{"formula": "CaFeCoGe2", "sg": "I-4m2", "xc": "r²SCAN", "magnetic moment [μB per atom]": 0.00}
{"formula": "Mn2Pd3Pt", "sg": "Cmmm", "xc": "r²SCAN", "magnetic moment [μB per atom]": 0.00}
{"formula": "TiV3N4", "sg": "Pm-3m", "xc": "r²SCAN", "magnetic moment [μB per atom]": 0.00}
{"formula": "MnCr2SnSe6", "sg": "R3", "xc": "TM", "magnetic moment [μB per atom]": 1.09}
{"formula": "Ca2CuF8", "sg": "C2/m", "case": "+2% biaxial strain in the (010) plane", "xc": "AM05", "magnetic moment [μB per atom]": 0.09}
{"formula": "Zr2NbTe6", "sg": "C2/m", "xc": "r²SCAN+rVV10", "magnetic moment [μB per atom]": 0.00}
{"formula": "Na2BSO4F3", "sg": "P-1", "xc": "r²SCAN+rVV10", "magnetic moment [μB per atom]": 0.00}
{"formula": "Sc8NiCu2", "sg": "C2/m", "xc": "r²SCAN", "magnetic moment [μB per atom]": 0.16}
{"formula": "Cr2OTeBr2", "sg": "Pmmn", "case": "at 1 GPa", "xc": "rVV10", "magnetic moment [μB per atom]": 1.03}
{"formula": "Zr3Tc2In", "sg": "P4/mmm", "xc": "r²SCAN", "magnetic moment [μB per atom]": 0.00}
{"formula": "V2MoO6", "sg": "P-31m", "xc": "PBEsol", "magnetic moment [μB per atom]": 0.41}
{"formula": "Na2CuCrF7", "sg": "Pnma", "xc": "r²SCAN+U", "magnetic moment [μB per atom]": 0.00}
{"formula": "InPSe2S2", "sg": "C2", "xc": "r²SCAN+rVV10", "magnetic moment [μB per atom]": 0.00}
{"formula": "La2Co4GeSi3", "sg": "P4mm", "xc": "r²SCAN", "magnetic moment [μB per atom]": 0.00}
{"formula": "Nb4B3C2", "sg": "Cmcm", "xc": "r²SCAN", "magnetic moment [μB per atom]": 0.00}
{"formula": "Ca2CuSe3", "sg": "P-3m1", "xc": "r²SCAN", "magnetic moment [μB per atom]": 0.00}
{"formula": "CuC3N4H5S", "sg": "P21/c", "xc": "r²SCAN+rVV10", "magnetic moment [μB per atom]": 0.00}
{"formula": "Zr27Ti26GeC54", "sg": "P-1", "xc": "r²SCAN", "magnetic moment [μB per atom]": 0.00}
{"formula": "K2Cu2Te5", "sg": "Cmcm", "xc": "r²SCAN+rVV10", "magnetic moment [μB per atom]": 0.00}
{"formula": "NiMnCr2O6", "sg": "R3", "xc": "r²SCAN+U", "magnetic moment [μB per atom]": 0.70}
{"formula": "SrPtOsO6", "sg": "P312", "xc": "r²SCAN", "magnetic moment [μB per atom]": 0.22}
{"formula": "HfWO5", "sg": "P-1", "xc": "HSE06+D3", "magnetic moment [μB per atom]": 0.00}
{"formula": "Cd2Cr3O8", "sg": "P-1", "xc": "r²SCAN+U", "magnetic moment [μB per atom]": 0.46}
{"formula": "RbBe2UCl8", "sg": "R-3", "xc": "r²SCAN+U", "magnetic moment [μB per atom]": 0.25}